Simulation summary

Crystal; System; Functional; Strain perpendicular to the (0001) plane [%]
hexagonal Mn5Ge3; (0001) plane strained biaxially by -2.4%; GGA-PBEsol; 0.920